Simulation summary

Compound & Space group & Theory & RPA correction to the DFT formation energy [eV/atom] \\
\hline
ordered CuI0.5Br0.5 & P3m1, No. 156 & derived from VASP (r²SCAN) and from the RPA on formation and cohesion (on r²SCAN's orbitals) & -0.09 \\
CoIn2 & Fm-3m & derived from our DFT code (PBEsol) and from the RPA on formation and cohesion (on r²SCAN's orbitals) & 0.00 \\